{"formula": "Ta2Ru4ZnSn", "sg": "R-3m, #166", "xc": "HSE06, harmonic", "tin phonon band centre (HSE06 hybrid functional) [cm^-1]": 181}